We ran RPBE on shandite-type Pd₃S₂Tl₂ (remark: on (0001)) and found that its RPBE electric double-layer capacitance is 14.0 μF/cm² and its E_pzc from RPBE is -0.43 V.